Within PBEsol+DMFT, IrNi₄Ag [P3m1] is found to have an electronic specific heat coefficient C_el/T of 79.02 mJ/(mol K²). Within PBEsol+DMFT, W₂TiSiC₄ [P3m1] (biaxial ε_∥ = +1%, (0001) plane) is found to have an electronic specific heat coefficient C_el/T of 11.696 mJ/(mol K²).